First-principles data

InGaZnO4 [P2/m], (Sn_In–F_i) defect complex, ordered mixed crystal / HSE (remark: Sn_In–F_i(+2) can rearrange into a lower defect; Sn_In–F_i can rearrange into a lower defect; shallow levels aren't counted) / maximum stable defect charge q: 2 e
β-Si3N4 [P63/m], Ge on Si's site next to interstitial H / HSE (remark: shallow levels aren't counted) / maximum stable defect charge q: 1 e
GaP, (Si_Ga–Si_Ga) defect complex / HSE (remark: shallow levels aren't counted) / maximum stable defect charge q: 2 e / minimum stable defect charge q: 0 e
diamond cubic Si [Fd-3m], C on Si's site next to interstitial H / HSE (remark: shallow levels aren't counted) / maximum stable defect charge q: 1 e / minimum stable defect charge q: -1 e
wurtzite AlN [P63mc], Y on Al's site / HSE (remark: shallow levels aren't counted) / maximum stable defect charge q: 1 e / minimum stable defect charge q: 0 e
rutile SnO2 [P42/mnm], (In_Sn–N_O) defect complex / HSE (remark: In_Sn–N_O(+4) may not be converged; shallow levels aren't counted) / maximum stable defect charge q: 4 e
hexagonal La2O3 [P-3m1], vacancy of O next to interstitial H / HSE (remark: shallow levels aren't counted) / maximum stable defect charge q: 3 e / minimum stable defect charge q: -3 e
2H-WSe2 [P63/mmc], (Cl_Se–Re_W) defect complex / HSE (remark: shallow levels aren't counted) / maximum stable defect charge q: 2 e / minimum stable defect charge q: 0 e
monoclinic ZrO2 [P21/c], Ta_Zr / HSE (remark: shallow levels aren't counted) / maximum stable defect charge q: 1 e / minimum stable defect charge q: 0 e
4H-SiC, (N_C–Ti_Si) defect complex / HSE (remark: shallow levels aren't counted) / maximum stable defect charge q: 1 e / minimum stable defect charge q: 0 e
alpha-quartz SiO2 [P3221], (C_O–S_O) defect complex / HSE (remark: C_O–S_O(+3) may not be converged; shallow levels aren't counted) / maximum stable defect charge q: 3 e
CdTe, (Cl_Te–Vac_Cd) defect complex / HSE (remark: shallow levels aren't counted) / maximum stable defect charge q: 1 e / minimum stable defect charge q: -1 e
α-Al2O3 [R-3c], (Hf_Al–Si_Al) defect complex / HSE (remark: shallow levels aren't counted) / maximum stable defect charge q: 2 e
Ge, (Al_Ge–S_Ge) defect complex / HSE (remark: shallow levels aren't counted) / maximum stable defect charge q: 1 e / minimum stable defect charge q: -1 e
monoclinic Ga2O3, (F_O–Ti_Ga) defect complex / HSE (remark: shallow levels aren't counted) / maximum stable defect charge q: 2 e / minimum stable defect charge q: 1 e
GaAs, (Ga_As–Si_As) defect complex / HSE (remark: shallow levels aren't counted) / maximum stable defect charge q: 1 e / minimum stable defect charge q: -3 e